Within DFT (r2SCAN), CHfInTi [P-3m1] is found to have an incompressibility of 137 GPa.